Simulation summary

orthorhombic In4PtCe (Cmcm, No. 63) | r²SCAN | unit-cell volume (24 atoms) 571.4 Å³ | volume per atom 23.81 Å³
Be2ZnTe3 (Cc) | r²SCAN | unit-cell volume 587.4 Å³ | number of formula units Z 4
rhombohedral Zn3AgMg2 (R-3m, No. 166) | r²SCAN | unit-cell volume (hexagonal axes) 299.9 Å³ | number of atoms in the cell 18
Cd2ScAsO6 (R-3) | HSE06 | unit-cell volume (hexagonal axes, Z = 3) 331.2 Å³